Compound; Space group; Method; Result
triclinic niobium(V) bromide; P-1; BEEF-vdW; "volume of the unit cell 439.9 Å³; number of atoms in the cell 12"
orthorhombic KCuMnSe2; Cccm; DFT (PBE); "unit-cell volume 459.4 Å³; number of formula units Z 4; volume per atom 22.97 Å³"